First-principles data

Pd2PtGa (space group Fmmm) | r²SCAN | plasma frequency ω_p: 4.14 eV | rms band velocity at the Fermi level: 4.04 ×10⁵ m/s | ρ_0λ product: 14.0 ×10⁻¹⁶ Ω m² | min. plasma freq.: 4.06 eV | highest plasma frequency ω_p in any direction: 4.23 eV | ρλ product along the best axis: 12.4 ×10⁻¹⁶ Ω m²
Co7Ga (space group Fm-3m, cubic) | PBEsol+SOC | magnetization M: 1.3 μB/atom